DFT results

When Ga4AlP4Sb [Cm] is calculated with GFN1-xTB (tight binding), the volume of the conventional unit cell is 467.9 Å³, the number of formula units Z is 2 and the volume per atom is 23.39 Å³.
We ran PW91 on Cd4HgSe5 [R3m] and found that its volume of the unit cell (hexagonal axes) is 899.9 Å³ and its number of formula units Z is 3.
When Ag2CaGe2 [I4/mmm] is calculated with DFT (r2SCAN), the cell volume V is 203.7 Å³, the number of atoms in the cell is 10 and the volume per atom is 20.37 Å³.
When AlOs2Ta [P-3m1] is calculated with DFT (r2SCAN), the cell volume V is 355.9 Å³ and the number of atoms in the cell is 24.